{"formula": "InGaScAlSe6", "sg": "R3", "xc": "DFT-PBEsol", "unit cell volume (hexagonal axes) [Å³]": 681.8, "number of formula units Z": 3, "volume per atom [Å³]": 22.73}
{"formula": "RbTlZnSiTe4", "sg": "No. 15", "xc": "DFT-HSE06", "conventional cell volume (Z = 8) [Å³]": 2386, "volume per atom [Å³]": 37.28}
{"formula": "TlYSe2", "sg": "No. 140", "xc": "DFT-PBEsol", "conventional cell volume [Å³]": 442.3, "number of atoms in the cell": 16}
{"formula": "PdCoIn2", "sg": "No. 225", "xc": "DFT-PBEsol", "unit cell volume (Z = 4) [Å³]": 256.0}
{"formula": "rhombohedral bismuth telluride", "sg": "No. 166", "xc": "r2SCAN+D3(BJ)", "unit cell volume (hexagonal axes, 15 atoms) [Å³]": 524.4}
{"formula": "TiVO4", "sg": "Pca21", "xc": "DFT-r2SCAN", "cell volume [Å³]": 243.4, "number of formula units Z": 4}
{"formula": "MnWB", "sg": "No. 127", "xc": "DFT-r2SCAN", "remark": "doubtful", "unit cell volume [Å³]": 130.2, "number of atoms in the cell": 12}
{"formula": "Pb2Si2CGe3", "sg": "No. 35", "xc": "DFT (LDA)", "unit cell volume (Z = 4) [Å³]": 700.8}
{"formula": "PbHgTeSe", "sg": "No. 8", "xc": "DFT (LDA)", "remark": "doubtful: it relaxed to a cell whose proportions differ from the given one's by over 8%", "conventional cell volume (16 atoms) [Å³]": 513.0}
{"formula": "KPt2N", "sg": "No. 123", "xc": "DFT-r2SCAN", "conventional cell volume [Å³]": 86.12, "number of atoms in the cell": 4}
{"formula": "Ca2CuZn3", "sg": "No. 166", "xc": "r2SCAN+SOC", "cell volume V (hexagonal axes) [Å³]": 340.7, "number of atoms in the cell": 18}
{"formula": "Cd3Mg2STe4", "sg": "No. 160", "xc": "DFT-r2SCAN", "volume of the unit cell (hexagonal axes) [Å³]": 973.5, "number of atoms in the cell": 30}